First-principles data

Formula; Space group; Functional; Result
ScEuGe; I4/mmm; r2SCAN; "average Bader charge of Eu 1.19 e; average Bader charge of Sc 1.02 e; average Bader charge of Ge -2.22 e"
Zr2FeCoIr2Al2; P-4m2; r2SCAN; "average Bader charge of Zr 1.65 e; average Bader charge of Fe -0.59 e; average Bader charge of Co -0.60 e; average Bader charge of Ir -2.79 e; average Bader charge of Al 1.74 e"